Compound  Symmetry  Method  Result
monoclinic Hf2NiSi2  C2/m, monoclinic  r2SCAN meta-GGA  field gradient Vzz (Ni) 2.25 ×10²¹ V/m²; field gradient's asymmetry (Ni) 0.25; quadrupole coupling size (Ni) 8.80 MHz; highest NQR line (Ni) 4.44 MHz
ScMg2Co9  R-3m  r2SCAN meta-GGA  field gradient Vzz (Sc) 3.75 ×10²¹ V/m²; field gradient's asymmetry (Sc) 0.00; quadrupole coupling size (Sc) 20.0 MHz; highest NQR line (Sc) 4.28 MHz; field gradient Vzz (Mg) 0.17 ×10²¹ V/m²; field gradient's asymmetry (Mg) 0.00
orthorhombic FeNi2Zn  Cmmm, orthorhombic  r2SCAN meta-GGA  field gradient Vzz (Zn) 1.98 ×10²¹ V/m²; field gradient's asymmetry (Zn) 0.07; quadrupole coupling size (Zn) 5.86 MHz; highest NQR line (Zn) 1.75 MHz
Y2RhIr4B4  Fmmm  r2SCAN meta-GGA  field gradient Vzz (Y) -6.74 ×10²¹ V/m²; field gradient's asymmetry (Y) 0.98; field gradient's asymmetry (Rh) 0.95; field gradient Vzz (B) 0.87 ×10²¹ V/m²; field gradient's asymmetry (B) 0.61
Sc3HgO  Pm-3m  r2SCAN meta-GGA  field gradient Vzz (Sc) -1.61 ×10²¹ V/m²; field gradient's asymmetry (Sc) 0.00; quadrupole coupling size (Sc) 8.56 MHz; highest NQR line (Sc) 1.83 MHz; field gradient Vzz (Hg) 0.00 ×10²¹ V/m²; field gradient Vzz (O) 0.00 ×10²¹ V/m²
monoclinic MnPtSbO6  Pc, monoclinic  r2SCAN+U  field gradient Vzz (Mn) 7.08 ×10²¹ V/m²; field gradient's asymmetry (Mn) 0.61; quadrupole coupling size (Mn) 56.5 MHz; highest NQR line (Mn) 16.0 MHz; field gradient Vzz (Sb) 6.07 ×10²¹ V/m²; field gradient's asymmetry (Sb) 0.85
tetragonal Rb2CoF4  I4/mmm, tetragonal  r2SCAN+U  field gradient Vzz (Rb) -0.45 ×10²¹ V/m²; field gradient's asymmetry (Rb) 0.20; quadrupole coupling size (Rb) 1.45 MHz; highest NQR line (Rb) 0.730 MHz; field gradient Vzz (Co) 9.34 ×10²¹ V/m²; field gradient's asymmetry (Co) 0.38
HfZr2Ni4Si4  Immm  r2SCAN meta-GGA  field gradient Vzz (Hf) 4.79 ×10²¹ V/m²; field gradient's asymmetry (Hf) 0.26; quadrupole coupling size (Hf) 391 MHz; highest NQR line (Hf) 83.1 MHz; field gradient Vzz (Zr) -4.09 ×10²¹ V/m²; field gradient's asymmetry (Zr) 0.88